Crystal, Symmetry, Method, Result
Sn2Ag2Ba3, C2/m, DFT-PBEsol, unit-cell volume 474.8 Å³; number of formula units Z 2; volume per atom 33.91 Å³
Mg3HgSTe3, Pmm2, PET-OMat-S (machine-learned potential), unit-cell volume (8 atoms) 257.6 Å³
Co3V, P63/mmc, RPBE, unit-cell volume (Z = 6) 271.4 Å³
Sc2Te, I4/mmm, DFT-PBEsol, unit-cell volume 262.5 Å³; number of formula units Z 4; volume per atom 21.87 Å³
NiTa2S5, Cmcm, PBE+D3(BJ), unit-cell volume (Z = 4) 605.7 Å³
AlNi2Mg3La2, Cm, DFT-r2SCAN, unit-cell volume (16 atoms) 341.9 Å³
Pt4CoV5, P4/mmm, r²SCAN+rVV10, unit-cell volume 133.9 Å³; number of atoms in the cell 10
FeCs2H4, I4/mmm, DFT-PBEsol, unit-cell volume (Z = 2) 323.5 Å³
Co2ZrY2, Immm, PET-OMat-S (machine-learned potential), unit-cell volume 205.2 Å³; number of formula units Z 2
RhTiP, P-62m, DFT-r2SCAN, unit-cell volume 123.6 Å³; number of formula units Z 3
CrAgK2Te2, Pccm, DFT-r2SCAN, unit-cell volume 361.3 Å³; number of atoms in the cell 12
CsKCa2As2, P4mm, DFT-HSE06, unit-cell volume 213.9 Å³; number of formula units Z 1; volume per atom 35.65 Å³
YP5O14, P1, DFT-r2SCAN, unit-cell volume 509.2 Å³; number of atoms in the cell 40
Ta4ZrB10, Cmmm, DFT-r2SCAN, unit-cell volume (30 atoms) 279.6 Å³
In3Tl3GeBr8, R-3m, r²SCAN+rVV10, "unit-cell volume (hexagonal axes, Z = 3) 1669 Å³; volume per atom 37.08 Å³"
C2H6Mg, P21/c, HSE06+D3(BJ), unit-cell volume (18 atoms) 148.1 Å³
HgBa2B2O6, R-3m, DFT-PBE, unit-cell volume (hexagonal axes) 483.6 Å³; number of atoms in the cell 33; volume per atom 14.66 Å³
cubic SrF2, Fm-3m, DFT-r2SCAN, unit-cell volume (12 atoms) 194.8 Å³
perovskite TiYO3, -, r²SCAN+rVV10, unit-cell volume 228.2 Å³; number of atoms in the cell 20
In3PAs2, Imm2, DFT-PBE, unit-cell volume (Z = 2) 339.9 Å³; volume per atom 28.33 Å³
GaBP2, R3m, MACE-MPA-0 (machine-learned potential), "unit-cell volume (hexagonal axes, Z = 3) 190.1 Å³; volume per atom 15.84 Å³"
Cu3Ir, R-3m, DFT-PBE, "unit-cell volume (hexagonal axes, Z = 3) 154.1 Å³"
TlCl2Br, Cm, PET-OMat-S+D3(BJ) (machine-learned potential), unit-cell volume (16 atoms) 481.9 Å³
Bi5HfLa3, P63/mcm, r²SCAN+rVV10, unit-cell volume 542.5 Å³; number of atoms in the cell 18